GaAl₂Si₄As₃ [#160] by r2SCAN+rVV10 => rigidity modulus 53 GPa, E-modulus 131 GPa
TiWMoO₈ [#4] by r2SCAN+rVV10 => rigidity modulus 65 GPa, E-modulus 157 GPa
La₆Ru₂Ag [#12] by r2SCAN meta-GGA => rigidity modulus 18.4 GPa, E-modulus 48.3 GPa, Poisson's ratio σ 0.31, density ρ 7.49 g/cm^3, modulus of hydrostatic compression 42.5 GPa, A^U 0.82
Mg6NiRh5 [Immm] by r2SCAN meta-GGA => rigidity modulus 64.0 GPa, E-modulus 164 GPa, Poisson's ratio σ 0.28, density ρ 6.82 g/cm^3, modulus of hydrostatic compression 123 GPa, A^U 0.35
pyrochlore Sc₂Ge₂O₇ by r2SCAN+rVV10 => rigidity modulus 139 GPa, E-modulus 350 GPa
Sc4In2O9 [P-3] by r2SCAN meta-GGA => rigidity modulus 75 GPa, E-modulus 197 GPa
LaPtIn [#189] by r2SCAN meta-GGA => rigidity modulus 31 GPa, E-modulus 85 GPa
SrLaAgTe₂Se [#63] by r2SCAN+rVV10 => rigidity modulus 23.2 GPa, E-modulus 59.3 GPa, Poisson's ratio σ 0.28, density ρ 6.09 g/cm^3, modulus of hydrostatic compression 44.1 GPa, A^U 0.24
Zr4W3Mo3Re2 [R-3m] by r2SCAN meta-GGA => rigidity modulus 82 GPa, E-modulus 220 GPa
Ca₅In₂Sb₆ [#55] by r2SCAN+rVV10 => rigidity modulus 24.3 GPa, E-modulus 61.0 GPa, Poisson's ratio σ 0.25, density ρ 4.91 g/cm^3, modulus of hydrostatic compression 41.0 GPa, A^U 0.31 [measured: shear modulus = 21.9 GPa (speed of sound), density = 4.9 g/cm³ (theoretical density from unit cell), bulk modulus = 38.2 GPa (speed of sound)]
RaBi₂Te₄ [#166] by r2SCAN+rVV10 => rigidity modulus 17 GPa, E-modulus 44 GPa
kesterite-type Ag₂ZnGeS₄ by r2SCAN meta-GGA => rigidity modulus 18.6 GPa, E-modulus 50.9 GPa, Poisson's ratio σ 0.37, density ρ 4.66 g/cm^3, modulus of hydrostatic compression 65.5 GPa, A^U 0.69 [measured: Ag2ZnGeS4 (tetragonal): density = 4.6799 g/cm³ (calculated from X-ray lattice parameters)]
RhF3 [R-3c] by r2SCAN meta-GGA => rigidity modulus 39.7 GPa, E-modulus 99.7 GPa, Poisson's ratio σ 0.26, density ρ 5.67 g/cm^3, modulus of hydrostatic compression 66.6 GPa, A^U 2.8
ScAg₄ [#87] by r2SCAN meta-GGA => rigidity modulus 39.5 GPa, E-modulus 105 GPa, Poisson's ratio σ 0.33, density ρ 8.92 g/cm^3, modulus of hydrostatic compression 103 GPa, A^U 1.5
TiMoSb₃ [#116] by r2SCAN meta-GGA => rigidity modulus 42 GPa, E-modulus 111 GPa
Gd₃AlC [#221] by r2SCAN meta-GGA => rigidity modulus 58.1 GPa, E-modulus 139 GPa, Poisson's ratio σ 0.19, density ρ 7.02 g/cm^3, modulus of hydrostatic compression 75.1 GPa, A^U 0.01